Computed values

AlSc3Te6 (#8), spin-restricted by r2SCAN+rVV10 => D_calc 5.03 g cm⁻³, crystal binding energy relative to isolated atoms 4.36 eV/atom